Experiment gives La2NiMnO6 (B-site ordered perovskite) a Curie temperature of 280 K. At the r2SCAN+U fit to orders, Monte Carlo level, rhombohedral La2NiMnO6 (transition: Curie) shows a TC (energy-mapping method) of 258 K.

At the r2SCAN+U fit to orders, Monte Carlo level, monoclinic Ac2NiCrO6 [C2/m] (transition: Curie) shows a TC (energy-mapping method) of 121 K.

According to r2SCAN+U fit to orders, Monte Carlo, orthorhombic LiCr2O4 [Pmc21] (transition: Curie) has a TC (energy-mapping method) of 333 K.

At the r2SCAN+U fit to orders, Monte Carlo level, monoclinic Mn2CrF6 [C2/m] (transition: Curie) shows a TC (energy-mapping method) of 20 K.

According to r2SCAN+U fit to orders, Monte Carlo, orthorhombic Ba3Fe2O7 [Cmce] has a TC (energy-mapping method) of 216 K.

Measurements on Fe2VO4 (spinel, Fd-3m) find a Curie temperature of 440 K. According to r2SCAN+U fit to orders, Monte Carlo, orthorhombic Fe2VO4 [Imma] (transition: Curie) has a TC (energy-mapping method) of 379 K.

According to r2SCAN+rVV10 fit to orders, Monte Carlo, monoclinic CrMoO(PO4) [C2/c] (transition: Curie) has a TC (energy-mapping method) of 306 K.

According to r2SCAN+U fit to orders, Monte Carlo, rhombohedral CoWF6 [R-3] (transition: Curie) has a TC (energy-mapping method) of 82 K.

At the r2SCAN+U fit to orders, Monte Carlo level, cubic KCo2F6 [F-43m] (transition: Curie) shows a TC (energy-mapping method) of 303 K.

According to r2SCAN+U+rVV10 fit to orders, Monte Carlo, triclinic K3Fe4Cl12 [P1] (transition: Curie) has a TC (energy-mapping method) of 223 K.

According to r2SCAN+rVV10 fit to orders, Monte Carlo, rhombohedral GaCrSe3 [R3m] has a TC (energy-mapping method) of 139 K.

According to r2SCAN+U fit to orders, Monte Carlo, CoPdF6 [R-3] has a TC (energy-mapping method) of 19 K.